monoclinic CaP2S6 in C2/c, no. 15 / r²SCAN / mean on-site interatomic force constant (IFC) for Ca 64 N/m / mean on-site interatomic force constant (IFC) for P 354 N/m / mean on-site interatomic force constant (IFC) for S 151 N/m
orthorhombic MnTi2SbO8 in Cmmm, no. 65 / r2SCAN+U / mean on-site interatomic force constant (IFC) for Mn 324 N/m / mean on-site interatomic force constant (IFC) for Ti 315 N/m / mean on-site interatomic force constant (IFC) for Sb 535 N/m / mean on-site interatomic force constant (IFC) for O 225 N/m